DFT results

formula	space group	method	result
Li4GeS4	I-42m	r²SCAN	volume of the conventional unit cell (Z = 2) 363.4 Å³
Mg5Se3Te2	Imm2	PET-OMAD-S (machine-learned potential)	volume of the conventional unit cell 575.9 Å³; number of formula units Z 2
GaAl2BN4	Aem2	PBE	volume of the conventional unit cell 306.3 Å³; number of formula units Z 4; volume per atom 9.571 Å³
Lu3Cu3SeS5	P31m	PBEsol	volume of the conventional unit cell 230.6 Å³; number of atoms in the cell 12
Cs2NaScH6 (cesium sodium scandium hydride)	Fm-3m	PET-MAD-S 1.6+D3(BJ) (machine-learned potential)	volume of the conventional unit cell (40 atoms) 699.0 Å³; volume per atom 17.47 Å³
Ti-Ta-W-Al compound TiTaWAl	F-43m	PET-OMAD-S (machine-learned potential)	volume of the conventional unit cell (16 atoms) 256.6 Å³
Sn2OBr2	C2/m	r²SCAN+rVV10	volume of the conventional unit cell 545.4 Å³; number of formula units Z 4
SrTaIr	P4/nmm	SCAN	volume of the conventional unit cell 149.2 Å³; number of atoms in the cell 6